Calculated properties

YbCd2Sb2 (ytterbium cadmium antimonide) (P-3m1, No. 164), (10-10)-oriented surface, terminated by Cd (out of CdSb) over Sb (out of CdSb) and Yb
functional: r2SCAN+rVV10
outer atoms move out from slab middle (Cd): -1.65 Å

Rb3PuO4 (rubidium plutonium oxide) (P2/c, No. 13)
functional: r²SCAN
distance to the next valence band of its spin: 0.05 eV

InGaAs2(100) [zincblende (110)] with an Ag(110) overlayer
functional: r2SCAN+rVV10
shortest distance across: 2.57 Å
interface dipole: -0.449 eV

AgIn4SnS8 (silver indium tin sulfide) (R3m, No. 160)
functional: r²SCAN
colour CIELAB (L*): 54
colour CIELAB (a*): -1
colour CIELAB (b*): -8
colour CIELAB (C*): 8

intermetallic PrNiGa (Pnma, No. 62)
functional: r²SCAN
field gradient Vzz (Ni): 1.49 ×10²¹ V/m²
field gradient's asymmetry (Ni): 0.17
quadrupole coupling size (Ni): 5.82 MHz
highest NQR line (Ni): 2.93 MHz
field gradient Vzz (Ga): -4.11 ×10²¹ V/m²
field gradient's asymmetry (Ga): 0.55

Zr5BBi3 (P6_3/mcm, No. 193)
functional: r²SCAN
resistivity times mean free path along worst axis: 50.8 ×10⁻¹⁶ Ω m²

Ca5Sb3/4H-SiC(000-1) Schottky junction
functional: r2SCAN with HSE06 band edges
remark: this method failed its lab check
electron barrier: 2.29 eV
hole barrier: 0.84 eV

NaHgBiS4 (sodium mercury bismuth sulfide) (I-4, No. 82)
functional: GGA-PBEsol
remark: doubtful
static dielectric constant: 14.9

lithium gallosilicate bromide sodalite (Li4Ga3Si3O12Br)
functional: r²SCAN
mean Bader charge (Li): 0.91 e
mean Bader charge (Ga): 1.98 e
mean Bader charge (Si): 3.32 e
mean Bader charge (O): -1.56 e
mean Bader charge (Br): -0.88 e

C8H9NO9Zn (P-1, No. 2)
functional: r2SCAN+rVV10
elastic constant (C24): -3.6 GPa
elastic constant (C25): -0.4 GPa
elastic constant (C26): 0.9 GPa
elastic constant (C34): -5.5 GPa
elastic constant (C35): -6.4 GPa
elastic constant (C36): -0.5 GPa

Pd12Au6Sb (palladium gold antimonide) (R-3, No. 148), antimony-121 Mössbauer spectra
functional: r²SCAN
isomer shift against InSb (Sb): 1.87 mm/s
quadrupole coupling (Sb): -0.39 mm/s
field gradient Vzz (Sb): 0.88 ×10²¹ V/m²
field gradient's asymmetry (Sb): 0.00

Na2NiCrF7 (Imma)
functional: r2SCAN+U
elastic constant (C11): 129 GPa
elastic constant (C12): 51.2 GPa
elastic constant (C13): 32.8 GPa
elastic constant (C22): 114 GPa
elastic constant (C23): 46.9 GPa
elastic constant (C33): 108 GPa